{"formula": "Cd₃ZnO₄", "sg": "Cmmm", "case": "n-type carriers", "xc": "r2SCAN + SOC", "remark": "The undoped crystal's own electrons and holes change the coefficient by 10 μV/K or more up to 10¹⁸ per cm³ at 300 K, up to 10¹⁹ at 600 K and up to 10¹⁹ at 900 K, and the second set's often at heavier doping and lower temperature too. Those values hang on the gap, and on giving electrons and holes the same relaxation time. r2SCAN usually makes a gap too narrow. HSE06 gives these bands a gap of 0.92 eV", "maximum S²σ/τ at 600 K for abs(S) ≥ 100 μV/K [×10¹⁰ W/(m K² s)]": 3.5}
{"formula": "NaGaCr₂O₈", "sg": "C2/m", "case": "n-type carriers", "xc": "r2SCAN + SOC", "peak thermoelectric power factor per relaxation time at 300 K [×10¹⁰ W/(m K² s)]": 12, "peak thermoelectric power factor per relaxation time at 600 K [×10¹⁰ W/(m K² s)]": 23, "peak thermoelectric power factor per relaxation time at 900 K [×10¹⁰ W/(m K² s)]": 26}
{"formula": "C₆H₁₂MgO₁₄P₂", "sg": "P1̄", "case": "n-type carriers", "xc": "r2SCAN + SOC", "peak thermoelectric power factor per relaxation time at 300 K [×10¹⁰ W/(m K² s)]": 7.1, "peak thermoelectric power factor per relaxation time at 600 K [×10¹⁰ W/(m K² s)]": 10, "peak thermoelectric power factor per relaxation time at 900 K [×10¹⁰ W/(m K² s)]": 11}
{"formula": "SnS", "sg": "Cmc2₁", "case": "n-type carriers", "xc": "HSE06 + SOC", "maximum S²σ/τ at 300 K for abs(S) ≥ 100 μV/K [×10¹⁰ W/(m K² s)]": 5.9, "maximum S²σ/τ at 600 K for abs(S) ≥ 100 μV/K [×10¹⁰ W/(m K² s)]": 47}
{"formula": "Be2SeS", "sg": "I-42d", "case": "holes", "xc": "HSE06 + SOC", "maximum S²σ/τ at 300 K for abs(S) ≥ 100 μV/K [×10¹⁰ W/(m K² s)]": 9.3}
{"formula": "Cu₂CdGeSeS₃", "sg": "Cm", "case": "n-type carriers", "xc": "HSE06 + SOC", "peak thermoelectric power factor per relaxation time at 300 K [×10¹⁰ W/(m K² s)]": 1.6, "peak thermoelectric power factor per relaxation time at 600 K [×10¹⁰ W/(m K² s)]": 6.7, "peak thermoelectric power factor per relaxation time at 900 K [×10¹⁰ W/(m K² s)]": 15}
{"formula": "hexagonal tungsten bronze-type AlF₃", "case": "n-type carriers", "xc": "HSE06 + SOC", "peak thermoelectric power factor per relaxation time at 300 K [×10¹⁰ W/(m K² s)]": 3.2, "peak thermoelectric power factor per relaxation time at 600 K [×10¹⁰ W/(m K² s)]": 8.9, "peak thermoelectric power factor per relaxation time at 900 K [×10¹⁰ W/(m K² s)]": 16}
{"formula": "Ag₂W₂O₇", "sg": "P1̄", "case": "n-type carriers", "xc": "HSE06 + SOC", "peak thermoelectric power factor per relaxation time at 300 K [×10¹⁰ W/(m K² s)]": 17, "peak thermoelectric power factor per relaxation time at 600 K [×10¹⁰ W/(m K² s)]": 32, "peak thermoelectric power factor per relaxation time at 900 K [×10¹⁰ W/(m K² s)]": 39}
{"formula": "Mg₂AuAlSe₄", "sg": "I4̄2m", "case": "n-type carriers", "xc": "r2SCAN + SOC", "peak thermoelectric power factor per relaxation time at 300 K [×10¹⁰ W/(m K² s)]": 1.7, "peak thermoelectric power factor per relaxation time at 600 K [×10¹⁰ W/(m K² s)]": 4.6, "peak thermoelectric power factor per relaxation time at 900 K [×10¹⁰ W/(m K² s)]": 8.3}
{"formula": "Cu₂MoSe₄", "sg": "I4̄2m", "case": "n-type carriers", "xc": "HSE06 + SOC", "peak thermoelectric power factor per relaxation time at 300 K [×10¹⁰ W/(m K² s)]": 13, "peak thermoelectric power factor per relaxation time at 600 K [×10¹⁰ W/(m K² s)]": 31, "peak thermoelectric power factor per relaxation time at 900 K [×10¹⁰ W/(m K² s)]": 41}
{"formula": "Ag₂MgSnS₄", "sg": "P4̄2m", "case": "holes in the valence band", "xc": "r2SCAN + SOC", "remark": "The undoped crystal's own electrons and holes change the coefficient by 10 μV/K or more up to 10¹⁹ per cm³ at 900 K, and the second set's often at heavier doping and lower temperature too. Those values hang on the gap, and on giving electrons and holes the same relaxation time. r2SCAN usually makes a gap too narrow. HSE06 gives these bands a gap of 1.58 eV", "peak thermoelectric power factor per relaxation time at 300 K [×10¹⁰ W/(m K² s)]": 16, "peak thermoelectric power factor per relaxation time at 600 K [×10¹⁰ W/(m K² s)]": 39, "peak thermoelectric power factor per relaxation time at 900 K [×10¹⁰ W/(m K² s)]": 52}
{"formula": "Li₂CuAs", "sg": "P6₃/mmc", "case": "holes in the valence band", "xc": "HSE06 + SOC", "peak thermoelectric power factor per relaxation time at 300 K [×10¹⁰ W/(m K² s)]": 8.1, "peak thermoelectric power factor per relaxation time at 600 K [×10¹⁰ W/(m K² s)]": 23, "peak thermoelectric power factor per relaxation time at 900 K [×10¹⁰ W/(m K² s)]": 39}
{"formula": "half-Heusler LiAlGe", "case": "holes in the valence band", "xc": "r2SCAN + SOC", "remark": "The undoped crystal's own electrons and holes change the coefficient by 10 μV/K or more up to 10¹⁸ per cm³ at 300 K, up to 10¹⁹ at 600 K and up to 10²⁰ at 900 K, and the second set's often at heavier doping and lower temperature too. Those values hang on the gap, and on giving electrons and holes the same relaxation time. r2SCAN usually makes a gap too narrow. HSE06 gives these bands a gap of 0.35 eV", "peak thermoelectric power factor per relaxation time at 300 K [×10¹⁰ W/(m K² s)]": 11, "peak thermoelectric power factor per relaxation time at 600 K [×10¹⁰ W/(m K² s)]": 35, "peak thermoelectric power factor per relaxation time at 900 K [×10¹⁰ W/(m K² s)]": 66}
{"formula": "Ag₂TeS", "sg": "Cmc2₁", "case": "n-type carriers", "xc": "HSE06 + SOC", "maximum S²σ/τ at 900 K for abs(S) ≥ 100 μV/K [×10¹⁰ W/(m K² s)]": 35}
{"formula": "Ba2ZnF6", "sg": "Cmce", "case": "holes", "xc": "r2SCAN + SOC", "remark": "The holes are so heavy that they may hop rather than move in bands, which the calculation assumes", "peak thermoelectric power factor per relaxation time at 300 K [×10¹⁰ W/(m K² s)]": 19, "peak thermoelectric power factor per relaxation time at 600 K [×10¹⁰ W/(m K² s)]": 27, "peak thermoelectric power factor per relaxation time at 900 K [×10¹⁰ W/(m K² s)]": 30}
{"formula": "Li₇TaO₆", "sg": "R3", "case": "holes in the valence band", "xc": "HSE06 + SOC", "peak thermoelectric power factor per relaxation time at 300 K [×10¹⁰ W/(m K² s)]": 6.5, "peak thermoelectric power factor per relaxation time at 600 K [×10¹⁰ W/(m K² s)]": 17, "peak thermoelectric power factor per relaxation time at 900 K [×10¹⁰ W/(m K² s)]": 21}